Calculated properties

With r2SCAN+rVV10 shifted to the HSE06 gap, we obtain for Cs2KDyCl6 (Fm-3m) a direct optical absorption onset E_onset at 10 μm⁻¹ of 6.92 eV, an α_direct at λ = 589 nm of 0.00 per μm and a η_max of an ideal 0.5 μm thick solar cell (direct transitions only) of 0.0 %. With r2SCAN shifted to the HSE06 gap, we obtain for Cs2RbAgF6 (Fm-3m) a direct optical absorption onset E_onset at 10 μm⁻¹ of 3.11 eV, an α_direct at λ = 589 nm of 0.00 per μm and a η_max of an ideal 0.5 μm thick solar cell (direct transitions only) of 0.8 %. With r2SCAN+rVV10 shifted to the HSE06 gap, we obtain for Cs2NaSmCl6 (Fm-3m) a direct optical absorption onset E_onset at 10 μm⁻¹ of 6.70 eV, an α_direct at λ = 589 nm of 0.00 per μm and a η_max of an ideal 0.5 μm thick solar cell (direct transitions only) of 0.0 %. Calculations on Cs2SrCaBr6 (Fm-3m) with r2SCAN+rVV10 shifted to the HSE06 gap yield a direct optical absorption onset E_onset at 10 μm⁻¹ of 6.37 eV, an α_direct at λ = 589 nm of 0.00 per μm and a η_max of an ideal 0.5 μm thick solar cell (direct transitions only) of 0.0 %. With r2SCAN shifted to the HSE06 gap, we obtain for elpasolite Cs2KAlF6 a direct optical absorption onset E_onset at 10 μm⁻¹ of 10.11 eV, an α_direct at λ = 589 nm of 0.00 per μm and a η_max of an ideal 0.5 μm thick solar cell (direct transitions only) of 0.0 %.